According to r²SCAN, CoPdGa2 (P4/mmm) has a states at the Fermi level per eV per atom of its element (Co 3d) of 0.47, a states at the Fermi level per eV per atom of its element (Pd 4d) of 0.21, a states at the Fermi level per eV per atom of its element (Ga 4s) of 0.058 and a states at the Fermi level per eV per atom of its element (Ga 4p) of 0.18.